DFT results

Within PBEsol+DMFT, hexagonal PrPtPdAl [P63mc] is found to have a Sommerfeld coefficient of 4.844 mJ/(mol K²).
tetragonal TiPt7 [I4/mmm] was studied in PBEsol+DMFT, where its Sommerfeld coefficient equals 17.744 mJ/(mol K²).
Within PBEsol+DMFT, rhombohedral Ni6Al [R-3] is found to have a Sommerfeld coefficient of 51.639 mJ/(mol K²).
tetragonal Ni3Au4 [I4/mmm] (-1.2% uniaxial strain along [100]) was studied in PBEsol+DMFT, where its Sommerfeld coefficient equals 35.721 mJ/(mol K²).
monoclinic PdAg [C2/m] was studied in PBEsol+DMFT, where its Sommerfeld coefficient equals 1.214 mJ/(mol K²).
Within PBEsol+DMFT, hexagonal TiMoP2 [P63/mmc] is found to have a Sommerfeld coefficient of 5.180 mJ/(mol K²).
The (0001) facet of rhombohedral Rh2NiAl4 [R-3m] (13.3 Å film) was studied in PBEsol+DMFT, where its Sommerfeld coefficient equals 5.418 mJ/(mol K²).
The (010) facet of orthorhombic VWMo2Si8 [Cmm2] (3.9 Å film) was studied in PBEsol+DMFT, where its Sommerfeld coefficient equals 44.86 mJ/(mol K²).
cubic CuVO3 [Im-3] (-3% biaxial strain in the (001) plane) was studied in PBEsol+DMFT, where its Sommerfeld coefficient equals 23.025 mJ/(mol K²).
cubic CoIn [Pm-3m] was studied in PBEsol+DMFT, where its Sommerfeld coefficient equals 9.956 mJ/(mol K²).
Within PBEsol+DMFT, hexagonal Ru5Cu3 [P-6m2] is found to have a Sommerfeld coefficient of 15.128 mJ/(mol K²).
Within PBEsol+DMFT, tetragonal Nb4N5 [I4/m] (-0.75% uniaxial strain along [100]) is found to have a Sommerfeld coefficient of 4.320 mJ/(mol K²).
Within PBEsol+DMFT, rhombohedral Hf3Co8Au [R3m] is found to have a Sommerfeld coefficient of 55.50 mJ/(mol K²).
orthorhombic PdAgCuO4 [Imma] (-0.5% biaxial strain in the (001) plane) was studied in PBEsol+DMFT, where its Sommerfeld coefficient equals 17.780 mJ/(mol K²).
rhombohedral Nb2Co3Sn2 [R3m] was studied in PBEsol+DMFT, where its Sommerfeld coefficient equals 58.142 mJ/(mol K²).
Within PBEsol+DMFT, tetragonal RuPb2 [P4/mmm] is found to have a Sommerfeld coefficient of 12.321 mJ/(mol K²).